Computed values

r2SCAN meta-GGA predicts that ScMnNiP2 in I-4m2 has a magnetic moment per atom of 0.0 Bohr magnetons per atom.